First-principles data

crystal  space group  method  result
CaYP7O20  C2/c, No. 15  r2SCAN  average Ca Bader charge 1.71 e; average Y Bader charge 2.41 e; average P Bader charge 3.89 e; average O Bader charge -1.57 e
Ba2CuAsP  Pmmn  r2SCAN+rVV10  average Ba Bader charge 1.31 e; average Cu Bader charge 0.00 e; average As Bader charge -1.30 e; average P Bader charge -1.33 e
Cu2Mn3Ti(PO4)6  P1  r2SCAN+U  average Cu Bader charge 1.38 e; average Mn Bader charge 2.03 e; average Ti Bader charge 2.49 e; average P Bader charge 3.90 e; average O Bader charge -1.45 e
Sr2Au3Zn6  P-62m, No. 189  r2SCAN  average Sr Bader charge 1.43 e; average Au Bader charge -1.16 e; average Zn Bader charge 0.10 e
Y2CuGe2  C2/m, No. 12  r2SCAN  average Y Bader charge 1.56 e; average Cu Bader charge -0.45 e; average Ge Bader charge -1.34 e
HfTaMoIr  F-43m, No. 216  r2SCAN  average Hf Bader charge 1.55 e; average Ta Bader charge 1.08 e; average Mo Bader charge -0.53 e; average Ir Bader charge -2.11 e
Ca2GeSe4  Pnma  r2SCAN+rVV10  average Ca Bader charge 1.51 e; average Ge Bader charge 1.08 e; average Se Bader charge -1.03 e
Y4HfZn5  P4/mmm, No. 123  r2SCAN  average Y Bader charge 1.47 e; average Hf Bader charge 1.08 e; average Zn Bader charge -1.39 e
Cu2HgGeTe3S  Cm, No. 8  r2SCAN+rVV10  average Cu Bader charge 0.31 e; average Hg Bader charge 0.24 e; average Ge Bader charge 0.63 e; average Te Bader charge -0.24 e; average S Bader charge -0.76 e
Pr2Ga  Pnma  r2SCAN  average Pr Bader charge 0.91 e; average Ga Bader charge -1.81 e
La3ScSn2  Immm  r2SCAN  average La Bader charge 1.10 e; average Sc Bader charge 0.86 e; average Sn Bader charge -2.08 e
Cu3P2Se8  P-3m1, No. 164  r2SCAN+rVV10  average Cu Bader charge 0.60 e; average P Bader charge 0.56 e; average Se Bader charge -0.36 e
TlSbF6  R-3m  r2SCAN  average Tl Bader charge 0.96 e; average Sb Bader charge 3.39 e; average F Bader charge -0.73 e
Ti3CuN  Cmcm, No. 63  r2SCAN  average Ti Bader charge 1.24 e; average Cu Bader charge -1.78 e; average N Bader charge -1.95 e
Nb2WRh9  P4/mmm, No. 123  r2SCAN  average Nb Bader charge 1.50 e; average W Bader charge 1.13 e; average Rh Bader charge -0.46 e
Mg2CuAuSb2  Pm, No. 6  r2SCAN  average Mg Bader charge 1.63 e; average Cu Bader charge -0.63 e; average Au Bader charge -1.44 e; average Sb Bader charge -0.59 e
Cs11RbO3  Pmn21, No. 31  r2SCAN+rVV10  average Cs Bader charge 0.49 e; average Rb Bader charge -0.83 e; average O Bader charge -1.45 e
BaB6 (barium hexaboride)  Pm-3m, No. 221  r2SCAN  average Ba Bader charge 1.44 e; average B Bader charge -0.24 e
AgC4NH3I  P-1  r2SCAN+rVV10  average Ag Bader charge 0.39 e; average C Bader charge 0.26 e; average N Bader charge -1.30 e; average H Bader charge 0.09 e; average I Bader charge -0.42 e
Ca2Ni3RuGe4  P-4m2, No. 115  r2SCAN  average Ca Bader charge 1.40 e; average Ni Bader charge -0.43 e; average Ru Bader charge -0.55 e; average Ge Bader charge -0.24 e
Ba2TmCu4O8  Cmmm  r2SCAN  average Ba Bader charge 1.56 e; average Tm Bader charge 2.22 e; average Cu Bader charge 1.11 e; average O Bader charge -1.22 e
Hf4Co3Al16  P4/mmm, No. 123  r2SCAN  average Hf Bader charge 1.02 e; average Co Bader charge -3.78 e; average Al Bader charge 0.45 e
Ni2Al9  P21/c, No. 14  r2SCAN  average Ni Bader charge -4.32 e; average Al Bader charge 0.96 e
CsTlPdBr4  Pmmm, No. 47  r2SCAN+rVV10  average Cs Bader charge 0.84 e; average Tl Bader charge 0.71 e; average Pd Bader charge 0.45 e; average Br Bader charge -0.50 e